Calculated properties

Calculations on ordered W₀.₅Mo₀.₅F₃ [#148] (T = 300 K) with r²SCAN+U yield a Λ_median of heat-carrying phonons of 21 nm, a median heat-carrier speed of 2.9 km s⁻¹ and a median relaxation time of heat-carrying phonons of 7.0 ps. Calculations on MoSi2-type FeAl2 [I4/mmm] with r2SCAN meta-GGA yield a K0 of 126 GPa.